Crystal, Space group, Theory, Calculated G₀W₀ quasiparticle gap (excitonic effects neglected) [eV]
triclinic Rb₃Se₅, No. 1, "G₀W₀@r2SCAN, before the exciton", 1.67